Simulation summary

| Formula | Symmetry | Theory | Result |
|---|---|---|---|
| O3Te | Cmcm | HSE06 | volume of the unit cell (Z = 12) 637.0 Å³; volume per atom 13.27 Å³ |
| AuBa4Co | C2/m | PBEsol | volume of the unit cell (Z = 2) 499.6 Å³ |
| O2Te | P42/mnm | MACE-MPA-0 (machine-learned potential) | volume of the unit cell (6 atoms) 90.21 Å³ |
| AgF6Fr2 | I4/mmm | r2SCAN | volume of the unit cell 396.2 Å³; number of formula units Z 2; volume per atom 22.01 Å³ |
| GeNi2SiYb | I4mm | PET-OMat-S (machine-learned potential) | volume of the unit cell 151.8 Å³; number of atoms in the cell 10; volume per atom 15.18 Å³ |
| MnN | F-43m | r2SCAN | volume of the unit cell 87.76 Å³; number of atoms in the cell 8; volume per atom 10.97 Å³ |
| AgAlNiTi | F-43m | r²SCAN+rVV10 | volume of the unit cell (Z = 4) 227.0 Å³ |
| hexagonal CoS | - | SevenNet-0 (machine-learned potential) | volume of the unit cell (Z = 2) 50.03 Å³; volume per atom 12.51 Å³ |